r2SCAN with independent particles and HSE06's gap, at 589 nm gives alpha-BiB3O6 (space group C2) a birefringence at 589 nm, if that lies below the direct gap of 0.119 and a refractive index at 589 nm, if that lies below the direct gap of 1.80.